Computed values

ScPtCuZn (space group F-43m) by PBEsol → unit cell volume 239.8 Å³, number of atoms in the cell 16
ScSeCl (space group Pmmn) by r2SCAN+rVV10 → unit cell volume (Z = 2) 148.0 Å³
SrCu2O2 (space group I41/amd) by PBEsol → unit cell volume 287.2 Å³, number of formula units Z 4
Fr2Ag5AuS4 (space group C2/m) by PET-MAD-S 1.6 (machine-learned potential) (remark: doubtful: it relaxed to a cell whose proportions differ from the given one's by over 8%) → unit cell volume 760.8 Å³, number of formula units Z 2, volume per atom 31.70 Å³
ZrIn3 (space group I4/mmm) by r2SCAN → unit cell volume (8 atoms) 179.0 Å³
Ag2MoO4 (space group Fd-3m) by PBEsol → unit cell volume 783.4 Å³, number of formula units Z 8, volume per atom 13.99 Å³
Fr5CuO2Te (space group P4/mmm) by PET-MAD-S 1.6 (machine-learned potential) → unit cell volume 350.4 Å³, number of formula units Z 1
YBiF6 (space group P-6) by r2SCAN → unit cell volume (8 atoms) 113.9 Å³, volume per atom 14.24 Å³